Calculated properties

formula  symmetry  theory  CIELAB lightness L*  a* coordinate in CIELAB color space  CIELAB b*  CIELAB chroma C*
FeCo7  P4/mmm  r2SCAN  84  -2  8  8
AuAs  P4_2/mmc  r2SCAN  75  -1  7  7
BaInGe2  Pnma  r2SCAN  79  -3  2  4
PaHSeBr  R3m  r2SCAN+rVV10  54  0.00  -8  8
La3Au8Sn3  Immm  r2SCAN  83  1  6  7
BaGa  Pnma  r2SCAN  77  0.00  -1  1
Y2Ag2In3  C2/m  r2SCAN  80  -1  5  5
Ti5Al  P-62m  r2SCAN  80  1  0.00  1